DFT results

Measurements on unstrained BaCu2S2 (α, Pnma) find a band gap of 2.3 eV. PBEsol gives BaCu2S2 (I4/mmm) (+3% biaxial strain in the (001) plane) (remark: doubtful: the gap is so narrow that the bands may be crossed or inverted) a computed smallest direct gap of 0.115 eV.
LDA predicts that cubic SnZrSr2O6 (Fm-3m, no. 225) has a computed smallest direct gap of 4.107 eV.
HSE06@PBE gives cubic BiK3 (cell parameters taken from K3Sb) a computed smallest direct gap of 0.910 eV.
PBEsol+D3(BJ) predicts that trigonal Mg3Sb2 (P-3m1, no. 164) (remark: doubtful: the gap is so narrow that the bands may be crossed or inverted) has a computed smallest direct gap of 1.185 eV.